Simulation summary

HSE06@PBE run on In3AlGa2P3As3 (10-10) [P31m], slab thickness = 18.5 Å finished: calculated Eg = 1.28 eV